{"formula": "Zn5S3Te2", "sg": "R3m", "xc": "DFT-PBEsol", "unit cell volume (hexagonal axes) [Å³]": 675.2, "number of formula units Z": 3, "volume per atom [Å³]": 22.51}
{"formula": "cubic perovskite CdTlCl₃", "xc": "DFT (r2SCAN)", "unit cell volume [Å³]": 139.2, "number of formula units Z": 1, "volume per atom [Å³]": 27.85}
{"formula": "Ga-I", "xc": "DFT (LDA)", "unit cell volume (8 atoms) [Å³]": 148.3}
{"formula": "SnF₂", "sg": "P-3m1, no. 164", "xc": "r2SCAN+rVV10", "unit cell volume [Å³]": 157.7, "number of formula units Z": 3}
{"formula": "4H-ZnS", "xc": "DFT-PBE", "unit cell volume [Å³]": 161.1, "number of atoms in the cell": 8}
{"formula": "rhombohedral NbKO₃", "xc": "DFT (r2SCAN)", "unit cell volume (hexagonal axes) [Å³]": 195.2, "number of atoms in the cell": 15}
{"formula": "Al₅AgY₆", "sg": "Cmmm, no. 65", "xc": "DFT (r2SCAN)", "unit cell volume (Z = 2) [Å³]": 567.4}
{"formula": "hexagonal InN", "xc": "DFT-PBE", "unit cell volume [Å³]": 64.46, "number of formula units Z": 2}
{"formula": "VTlO₂F₂", "sg": "P2₁, no. 4", "xc": "PBE+U", "unit cell volume [Å³]": 204.5, "number of formula units Z": 2}
{"formula": "Mn₅CoN₄", "sg": "P4/mmm, no. 123", "xc": "DFT (r2SCAN)", "unit cell volume (10 atoms) [Å³]": 103.0}
{"formula": "Ag₂RbKO₄", "sg": "Amm2, no. 38", "xc": "r2SCAN+D4", "unit cell volume [Å³]": 311.8, "number of atoms in the cell": 16, "volume per atom [Å³]": 19.49}
{"formula": "LaPtIn", "sg": "P-62m", "xc": "DFT (r2SCAN)", "unit cell volume [Å³]": 216.1, "number of atoms in the cell": 9}
{"formula": "NbFePbSrO₆", "sg": "F-43m, no. 216", "xc": "hybrid DFT (HSE06)", "remark": "not the ground state; doubtful: two programs disagree under PBEsol", "unit cell volume (40 atoms) [Å³]": 504.1}
{"formula": "ilmenite-type SnZnO₃", "sg": "R-3, no. 148", "xc": "DFT (r2SCAN)", "unit cell volume (hexagonal axes, 30 atoms) [Å³]": 343.7}
{"formula": "Cr₅MgTe₃Se₅", "sg": "Cm, no. 8", "xc": "DFT-PBEsol", "unit cell volume [Å³]": 599.2, "number of atoms in the cell": 28}
{"formula": "GeBiSe₃", "sg": "R-3, no. 148", "xc": "PET-OMat-S+D3(BJ) (machine-learned potential)", "unit cell volume (hexagonal axes, 30 atoms) [Å³]": 809.1}